Simulation summary

PBEsol gives Ni₃Ge (space group I4/mmm) a volume of the unit cell of 87.72 Å³ and a number of formula units Z of 2.